Simulation summary

| Compound | Symmetry | Functional | Result |
|---|---|---|---|
| Na₅AgF₆ | C2/m, no. 12 | r²SCAN | unit-cell volume 304.3 Å³; number of formula units Z 2; volume per atom 12.68 Å³ |
| NaRh₂NbO₆ | R-3, no. 148 | r²SCAN | unit cell volume (hexagonal axes) 715.8 Å³; number of formula units Z 6 |
| MoW₂S₆ | Cm, no. 8 | GFN1-xTB (tight binding) | unit cell volume (18 atoms) 307.2 Å³ |
| KB₂F₇ | R-3m, no. 166 | PBE0 | cell volume V (hexagonal axes) 661.2 Å³; number of atoms in the cell 30 |